DFT results

r2SCAN gives Sc6TcTl2 in P-62m an avg. Bader charge (Sc) of 1.34 e, an avg. Bader charge (Tc) of -3.52 e and an avg. Bader charge (Tl) of -2.27 e.

r2SCAN with HSE06's shift gives a-SiO2-La2O3 (molar ratio 94.7:5.3) (remark: a learned potential made the glass) a n at 633 nm of 1.530.

r2SCAN gives CaMg4S5 in C2/m a Fröhlich coupling constant α for electrons of 1.82, an electron polaron binding energy of 87 meV, a polaronic electron mass of 0.78 m0, a dimensionless Fröhlich hole–phonon coupling constant of 2.43, a h⁺ polaron binding energy of 118 meV and a hole polaron effective mass of 1.8 m0.

r2SCAN+rVV10 with HSE06 band edges gives a Cr atom occupying a Sr lattice site (Cr_Sr) in tetragonal Sr4Se3S in #123 (Wyckoff position 2h (0.5, 0.5, 0.25)) a (0/+1) thermodynamic transition level above the valence band edge of 1.34 eV, a (0/+1) thermodynamic transition level below the conduction band edge of 1.76 eV, a (-1/0) thermodynamic transition level above the valence band edge of 2.37 eV and a (-1/0) thermodynamic transition level below the conduction band edge of 0.73 eV.

r2SCAN gives CaMn3Pt2 in P6/mmm a computed energy band gap of 0.00 eV.

r2SCAN gives HfTiIrPd in F-43m a bare conduction-electron plasma energy E_p of 4.62 eV, a lowest plasmon energy of 13.17 eV, a plasmonic quality factor −ε_1/ε_2 at 633 nm of 0.41, an opaque-surface solar absorptance α_sol of 41 %, a fraction of daylight transmitted by a 10-nm-thick film of 46 % and a mean ε2 over 800–2500 nm (interband only, no Drude term) of 44.

r2SCAN+rVV10 predicts that P-6m2 TaN(10-10) on Ia-3 In2O3(110) has a minimum interfacial distance of 1.85 Å and an interface dipole of 1.47 eV.

r2SCAN gives cubic HfTiFe4 in #216 a bulk modulus of 151 GPa.

MACE-MPA-0+D3(BJ) (machine-learned potential) gives cubic antiperovskite Sr3SnO (+1.6% strain along [001], no Poisson relaxation) a frequency of the lowest Γ-point optical mode (negative values denote imaginary frequencies) of 77.02 cm-1.

r2SCAN predicts that monoclinic HfNbNi2 in #11 has a density of 10.62 g/cm³, a decomposition energy (negative if stable) of 72 meV atom⁻¹, a cohesive energy of 5.83 eV per atom and an electronic density of states at the Fermi level N(E_F) of 0.82 per eV per atom.

r2SCAN+rVV10 gives BaPt4Bi12 in Im-3 a bare conduction-electron plasma energy E_p of 3.70 eV, a lowest plasmon energy of 12.40 eV, a plasmonic quality factor −ε_1/ε_2 at 633 nm of 0.25, an opaque-surface solar absorptance α_sol of 36 %, a fraction of daylight transmitted by a 10-nm-thick film of 21 % and a mean ε2 over 800–2500 nm (interband only, no Drude term) of 40.

HSEsol+SOC gives RhIr3 in Cmmm a computed energy band gap of 0.00 eV.

r2SCAN predicts that Sc5TaRu6 in Cmmm has a λ_dip (reflectance) of 730 nm and a reflectivity at the bottom of the spectral dip of 37 %.

r2SCAN predicts that K2AgAuTe2 in C2/m has an atomic volume of 34.9 Å^3/atom.

LDA gives orthorhombic BaZn2AlGe in #44 a density of states within about 0.2 eV of the Fermi energy of 0.294 states/eV per atom.

r2SCAN gives tetragonal ZrVGe in #139 a frequency of the lowest Γ-point optical mode (negative values denote imaginary frequencies) of 128.2 cm-1.

HSE06 gives beta-NaFeO2-type ZnGeN2 (temperature: 300) a HSE06 κ_ph(300 K) along the crystallographic c axis from the Peierls–Boltzmann equation of 68.10 W/(m K).

r2SCAN+rVV10 gives monoclinic TlCe4S8 in #12 a V_zz(Tl) of -10.7 ×10²¹ V/m² and a (V_xx − V_yy)/V_zz at the Tl site of 0.13.

r2SCAN predicts that hexagonal Ta2Fe3Ir in #194 has an imaginary part of the dielectric constant due to interband transitions at 3 eV of 17 and an imaginary part of the dielectric constant due to interband transitions at 5 eV of 11.

r2SCAN predicts that orthorhombic EuMn2GeN in #63 has a Ge 4s PDOS per atom integrated over occupied states of 1.4, an occupied Ge 4s band centre relative to E_F of -9.12 eV, a Ge 4p PDOS per atom integrated over occupied states of 3.3, an occupied Ge 4p band centre relative to E_F of -2.93 eV, a N 2p PDOS per atom integrated over occupied states of 4.2 and an occupied N 2p band centre relative to E_F of -3.62 eV.

r2SCAN+U gives monoclinic Tl2Ba5Mn5(SO4)12 in #3 (remark: the magnetic order is undecided) a total magnetic moment per atom of 0.35 μB/atom.

r2SCAN predicts that rhombohedral YNbN2 in #160 has a bulk modulus of 237 GPa.

r2SCAN predicts that trigonal Ba2TeI2 in #164 has a r2SCAN band gap before spin-orbit correction of 2.89 eV.

r2SCAN+rVV10 gives rhombohedral HgHfSe2 in #160 a m_h (∥ ab) of 0.71 m0 and a hole eff. mass (c direction) of 8.4 m0.